Within r2SCAN meta-GGA, monoclinic Bi2Au2Pd3 in C2/m is found to have a reflectance (450 nm) of 57 %, a reflectance (550 nm) of 58 %, a reflectance (633 nm) of 60 % and a reflectance (650 nm) of 60 %. K2FeCl2F2 in C2/m was studied in r2SCAN+U, where its formation energy equals -2.36 eV/atom.